Computed values

1. Ca₂HfZr₃Ir₄ intermetallic (C222): r²SCAN unit-cell volume (20 atoms) 445.9 Å³
2. In4P2AsSb (R3m): PBE volume of the unit cell (hexagonal axes, 24 atoms) 710.5 Å³
3. Cd₃ZnSTe₃ (R3m): r²SCAN volume of the conventional unit cell (hexagonal axes, 24 atoms) 743.2 Å³, volume per atom 30.97 Å³
4. cesium tetrabromogallate (Pnma): r²SCAN unit cell volume 935.8 Å³, number of formula units Z 4, volume per atom 38.99 Å³
5. NiAl₄ intermetallic (P3₁21): SevenNet-l3i5 (machine-learned potential) unit cell volume 236.5 Å³, number of atoms in the cell 15, volume per atom 15.76 Å³
6. potassium sodium copper selenide KNaCu₂Se₂ (P3̄m1): PBEsol+D3(BJ) unit cell volume 120.2 Å³, number of atoms in the cell 6
7. lutetium scandium zinc silicide Lu₂Sc₄Zn₅Si (C2/m): r²SCAN cell volume V (Z = 2) 458.0 Å³
8. hexagonal close-packed sodium: PBEsol (remark: doubtful) unit cell volume 70.84 Å³, number of atoms in the cell 2
9. CoBiO4 (Imma): PBE+U cell volume V (Z = 4) 331.9 Å³, volume per atom 13.83 Å³
10. yttrium copper telluride Y₂Cu₂Te (P6̄m2): HSE06 unit cell volume 116.6 Å³, number of formula units Z 1
11. Ca₄MgTe₃S₂ (Imm2): PBEsol unit cell volume (Z = 2) 535.5 Å³, volume per atom 26.77 Å³
12. Ga2In3AlN6 (Amm2): PBEsol cell volume V 262.7 Å³, number of atoms in the cell 24, volume per atom 10.95 Å³
13. BaSm2O4 (Pnma): r²SCAN cell volume V 463.7 Å³, number of atoms in the cell 28
14. La₈Ir₅Cu intermetallic (I4̄): r²SCAN unit cell volume (Z = 2) 736.1 Å³, volume per atom 26.29 Å³
15. InAl2PAs2 (Imm2): LDA unit cell volume (Z = 2) 276.2 Å³, volume per atom 23.02 Å³
16. Sr3Sc4O9 (R3): r2SCAN0 cell volume V (hexagonal axes, Z = 3) 649.4 Å³